Simulation summary

* EuHg [Pm-3m], 151Eu Mössbauer spectrum: DFT (r2SCAN) isomer shift at Eu nuclei (EuF3 standard) -7.5 mm/s, quadrupolar coupling constant at the Eu nucleus -1.56 mm/s, europium electric field gradient (Vzz) -1.24 ×10²¹ V/m², EFG asymmetry parameter η at the Eu site 0.00